Calculations on Ba2CuSi in R3m with r2SCAN+rVV10 yield a field gradient Vzz (Cu) of 9.93 ×10²¹ V/m², a field gradient's asymmetry (Cu) of 0.00, a quadrupole coupling size (Cu) of 52.8 MHz, a highest NQR line (Cu) of 26.4 MHz, a field gradient Vzz (Si) of -1.07 ×10²¹ V/m² and a field gradient's asymmetry (Si) of 0.00.
With r²SCAN, we obtain for a neutral vacancy on the Sn sublattice (VSn) (site 2 of 3) in Sr2Zn5Sn3 in P4mm (30-atom cell, from the pure elements) a formation energy of 1.08 eV.
Calculations on Mo5NiRh6 in Immm with r²SCAN yield a plasma frequency of 3.85 eV, a rms Fermi velocity of 3.49 ×10⁵ m/s, a resistivity times mean free path of 13.1 ×10⁻¹⁶ Ω m², a lowest plasma frequency of 3.07 eV, a highest plasma frequency of 4.56 eV and a resistivity times mean free path along best axis of 9.19 ×10⁻¹⁶ Ω m².
With r²SCAN, we obtain for Ag2ScAlTe4 in I-4 a powder d of 67.7 pm/V, a largest d with pump and harmonic polarised alike of 92.5 pm/V and a Miller ratio of 0.224 pm/V.
Calculations on Pb at the Bi position (PbBi) in alpha-dibismuth trimolybdenum dodecaoxide (site 4e at 0.09 0.13 0.42) with r2SCAN with HSE06 band edges (remark: further charges may be stable) yield a transition level above valence band (+1/-1) of 0.93 eV and a transition level below conduction band (+1/-1) of 2.75 eV.
With r²SCAN, we obtain for YAuSi in Immm a states at Fermi level with spin-orbit coupling of 0.39 per eV per atom.
Calculations on a (1 1 1)-oriented Ca2Ir5B4 surface in Fmmm (terminated by half a plane of Ir, with Ca beneath) with r²SCAN yield an outer atoms move out from slab middle (Ir) of -0.17 Å.
With r²SCAN, we obtain for Sc4In2O in I4/mmm a plasmonic quality −ε1/ε2 at 633 nm of 0.11, a sunlight absorbed by an opaque piece of 47 %, a daylight through a 10 nm film of 34 %, a width of hyperbolic range of 0.00 eV and a mean interband ε2 from 800 to 2500 nm of 32.
Calculations on holes in HfRuIrAl in F-43m with r2SCAN + SOC (remark: The undoped crystal's own electrons and holes change the coefficient by 10 μV/K or more up to 10¹⁹ per cm³ at 300 K, up to 10¹⁹ at 600 K and up to 10²⁰ at 900 K, and the second set's often at heavier doping and lower temperature too. Those values, of which some even have their sign reversed, hang on the gap, and on giving electrons and holes the same relaxation time. HSE06 gives these bands a gap of 0.49 eV) yield a highest power factor over relaxation time (with a coefficient of at least 100 microvolt per K, 300 K) of 2.9 ×10¹⁰ W/(m K² s) and a highest power factor over relaxation time (with a coefficient of at least 100 microvolt per K, 900 K) of 27 ×10¹⁰ W/(m K² s).
Calculations on RbLuSe4 in P4/nbm with r2SCAN + SOC yield a valence spin splitting of 0.00 meV, a valence spin splitting coefficient α of 0.00 eV Å, a conduction spin splitting of 0.00 meV and a conduction spin splitting coefficient α of 0.00 eV Å.
With r2SCAN+rVV10, we obtain for Nb3MoSeS7 in R3m a states at the Fermi level per eV per atom of its element (Nb 4d) of 1.30, a states at the Fermi level per eV per atom of its element (Mo 4d) of 0.14, a states at the Fermi level per eV per atom of its element (Se 4p) of 0.015 and a states at the Fermi level per eV per atom of its element (S 3p) of 0.15.
With HSE, we obtain for KYCuBr5 in C2/c a calculated band gap of 3.63 eV.